First-principles data

crystal & space group & system & functional & density of states within about 0.2 eV of the Fermi level [states/eV per atom] \\
\hline
InRh$_{2}$La$_{2}$ & No. 127 & (100) surface, 3.8 Å thin film & DFT (r2SCAN) & 0.685 \\